Computed values

Within PBEsol, GaPtTi6 in Pm-3 is found to have a unit cell volume (8 atoms) of 124.4 Å³.

Hg3ZnS3Se in R3m was studied in PET-OMAD-S (machine-learned potential), where its unit cell volume (hexagonal axes) equals 587.9 Å³ and its number of formula units Z equals 3.

WP2 in C2/m was studied in HSEsol, where its unit-cell volume equals 170.4 Å³ and its number of atoms in the cell equals 12.

CdAs2 in P21/c was studied in r2SCAN+rVV10, where its conventional cell volume equals 649.0 Å³, its number of formula units Z equals 8 and its volume per atom equals 27.04 Å³.

SrSiN2 in I-42d was studied in r2SCAN, where its unit-cell volume (16 atoms) equals 210.1 Å³ and its volume per atom equals 13.13 Å³.

Within r2SCAN+rVV10, chalcopyrite magnesium germanium diarsenide is found to have a unit cell volume (16 atoms) of 390.7 Å³.

Within PBEsol, CoRu in R-3m (remark: not the ground state) is found to have a cell volume (hexagonal axes, 6 atoms) of 71.44 Å³ and a volume per atom of 11.91 Å³.

Within PBEsol, wurtzite boron monophosphide in P63mc is found to have a unit cell volume (4 atoms) of 46.18 Å³.

Within r2SCAN, SnPd12Mn3 in P4/mmm is found to have a volume of the conventional unit cell (16 atoms) of 242.4 Å³.

CuLa in Cmcm was studied in r2SCAN, where its cell volume (Z = 4) equals 199.8 Å³.

Within PBEsol, Al5InAs3Sb3 in P3m1 is found to have a conventional cell volume (Z = 1) of 323.3 Å³.

Within r2SCAN, TiSr3O5 in P4/mmm is found to have a unit cell volume of 131.2 Å³ and a number of formula units Z of 1.

BaKSeBr in P4/mmm was studied in LDA, where its volume of the conventional unit cell equals 133.6 Å³, its number of atoms in the cell equals 4 and its volume per atom equals 33.41 Å³.

Be5Ni7 in P-3m1 was studied in r2SCAN, where its unit-cell volume (Z = 1) equals 108.4 Å³ and its volume per atom equals 9.030 Å³.

Within PBEsol, MoAgNi2 in Pmm2 is found to have a unit cell volume of 52.10 Å³, a number of formula units Z of 1 and a volume per atom of 13.02 Å³.

Within r2SCAN, magnesium wolframate in C2/m is found to have a unit cell volume (48 atoms) of 645.6 Å³.

Sc2Hf2ZrSi3 in P4/mbm was studied in r2SCAN, where its unit cell volume equals 609.6 Å³, its number of formula units Z equals 4 and its volume per atom equals 19.05 Å³.

Within r2SCAN, Mg2ScZrAu2Ag2 in P-4m2 is found to have a unit cell volume of 149.3 Å³ and a number of formula units Z of 1.

GaHf6Sb2 in P-62m was studied in r2SCAN, where its conventional cell volume equals 189.8 Å³ and its number of formula units Z equals 1.

Zr21S8 in I4/m was studied in r2SCAN, where its unit-cell volume equals 1148 Å³ and its number of atoms in the cell equals 58.

NiNbSi4 in R-3m was studied in PET-OMat-S (machine-learned potential), where its cell volume V (hexagonal axes) equals 270.9 Å³ and its number of formula units Z equals 3.

Within PBEsol, Ga7AlPt4 in P-43m is found to have a cell volume of 206.7 Å³ and a number of formula units Z of 1.

Within r2SCAN, Ni18SiSb17 in Cm is found to have a unit-cell volume (Z = 2) of 1224 Å³ and a volume per atom of 17.00 Å³.

Mn2VSi in Fm-3m was studied in r2SCAN, where its cell volume equals 178.4 Å³ and its number of formula units Z equals 4.

Within optB88-vdW, InCdScC2 in P-4m2 is found to have a cell volume V (5 atoms) of 88.47 Å³.

Sc3SbTe2 in C2/c was studied in r2SCAN, where its cell volume equals 615.3 Å³, its number of formula units Z equals 4 and its volume per atom equals 25.64 Å³.

Within r2SCAN, MgLi2SiS4 in Pc is found to have a cell volume (16 atoms) of 325.3 Å³.

Ag3ScSb2S6 in P-31c was studied in r2SCAN+rVV10, where its unit cell volume equals 600.5 Å³ and its number of formula units Z equals 2.

Within r2SCAN, HgPbSe in P3m1 is found to have a unit cell volume of 93.38 Å³, a number of formula units Z of 1 and a volume per atom of 31.13 Å³.

IrSn2 in Fm-3m was studied in vdW-DF2, where its cell volume (12 atoms) equals 296.8 Å³.

Within PBEsol, InHf2 in P21/m (remark: doubtful: it relaxed to a cell whose proportions differ from the given one's by over 8%) is found to have a unit cell volume of 126.8 Å³ and a number of atoms in the cell of 6.

Within PBEsol, Na2TlPO4 in I-42m is found to have a cell volume V (Z = 2) of 231.0 Å³ and a volume per atom of 14.44 Å³.